GGA-PBEsol run on NbHf2VO8 (space group I-4) finished: conventional cell volume = 254.2 Å³, number of atoms in the cell = 24
r²SCAN run on HfTi2Mo3N6 (space group P3m1) finished: conventional cell volume = 121.6 Å³, number of formula units Z = 1, volume per atom = 10.14 Å³